{"compound": "sodium neptunium sulfide (NaNp5S8)", "space_group": "I-4, No. 82", "method": "r²SCAN", "energy above the convex hull [meV/atom]": 11, "cohesive energy E_c [eV per atom]": 5.42, "theoretical density [g cm⁻³]": 7.85, "formation enthalpy with spin-orbit coupling [eV per atom]": -2.012}
{"compound": "SrZr4(AsO4)6", "space_group": "R-3, No. 148", "method": "r²SCAN", "root-mean-square displacement of strontium along the c axis at 298 K [angstrom]": 0.074, "rms displacement of Sr perpendicular to c at 298 K [angstrom]": 0.199, "root-mean-square displacement of zirconium along the c axis at 298 K [angstrom]": 0.071, "rms displacement of Zr perpendicular to c at 298 K [angstrom]": 0.080, "root-mean-square displacement of arsenic along the c axis at 298 K [angstrom]": 0.088, "rms displacement of As perpendicular to c at 298 K [angstrom]": 0.081}